Computed values

Formula	Symmetry	Functional	Result
AgSrSbTe₃	#11	HSE06	computed minimum direct energy gap 1.23 eV; computed SOC-corrected band gap 0.90 eV; computed lowest direct bandgap including spin-orbit interaction 1.00 eV
PdAgCsF₆	#149	HSE06	computed minimum direct energy gap 3.01 eV; computed SOC-corrected band gap 2.89 eV